Computed values

r²SCAN predicts that Cu2 Hf1 Pd9 (P4/mmm) has an electronic density of states at the Fermi level N(EF) of 0.79 per eV per atom.

LDA gives sulfur on the nitrogen site (site 2 of 4) in Ga1 N8 Sc1 Y6 (R-3m) (1/24 substitution) (remark: doubtful: it includes the strain energy of another functional's geometry) an energy of substitution of 0.31 eV.